First-principles data

Task: estimate the PBE+D3 result for 2H-SnS2 (P-3m1).
Answer: conventional cell volume (3 atoms) 69.63 Å³

Q: What does r²SCAN+rVV10 give for CaLu2Po4 (Cmmm)?
A: The cell volume is 474.7 Å³ and the number of formula units Z is 2.

Q: What does r²SCAN give for Ba4Zn3Si5 (P-6m2)?
A: The conventional cell volume is 318.7 Å³ and the number of atoms in the cell is 12.

Task: estimate the SevenNet-0 (machine-learned potential) result for CoSn4 (P4/nbm).
Answer: volume of the conventional unit cell 232.4 Å³ and number of atoms in the cell 10

Task: estimate the GGA-PBEsol result for Ti2Pt3Ga (P4/mmm).
Answer: conventional cell volume (Z = 1) 91.32 Å³ and volume per atom 15.22 Å³

Task: estimate the r²SCAN result for Mg2Ag6Al (P42/mnm).
Answer: conventional cell volume 308.0 Å³ and number of formula units Z 2

Task: estimate the r²SCAN+rVV10 result for La3Au3Sb4 (I-43d).
Answer: volume of the conventional unit cell (40 atoms) 1048 Å³

Q: What does r²SCAN+rVV10 give for K2OsBr4F2 (I4/mmm)?
A: The volume of the conventional unit cell (18 atoms) is 464.2 Å³.